{"compound": "Zr4S2Se5Te", "space_group": "P3m1, no. 156", "system": "-1% biaxial strain in the (0001) plane", "method": "LDA", "electronic DOS in a window of about ±0.4 eV centered on the Fermi energy [states/eV per atom]": 0.210}
{"compound": "RuGaO4", "space_group": "P2_1/c, no. 14", "method": "LAK", "electronic DOS in a window of about ±0.4 eV centered on the Fermi energy [states/eV per atom]": 0.196, "spin polarisation near the Fermi level [%]": 59.26, "largest on-site spin moment [Bohr magnetons]": 1.976}
{"compound": "In2PSb", "space_group": "P-1, no. 2", "system": "substitutional tellurium on the phosphorus site (TeP) (6-fold site), 1 in 9", "method": "OFR2", "electronic DOS in a window of about ±0.4 eV centered on the Fermi energy [states/eV per atom]": 0.331}
{"compound": "MgSc4PtCu2", "space_group": "R-3m, no. 166", "system": "neutral scandium vacancy (VSc) (8-fold site), 32-atom cell", "method": "r2SCAN+SOC", "electronic DOS in a window of about ±0.4 eV centered on the Fermi energy [states/eV per atom]": 0.729}